Simulation summary

Formula & Symmetry & Functional & Refractive index extrapolated to infinite wavelength & Clamped-ion dielectric permittivity ε(∞) & n(589 nm) & Double refraction at long wavelengths & Birefringence (λ = 589 nm) & Abbe no. \\
\hline
hexagonal Li₂Cr₃NbO₈ & P6₃mc & r2SCAN+U shifted to the HSE06 gap & 2.13 & 4.53 & 2.19 & 0.019 & 0.019 & 23 \\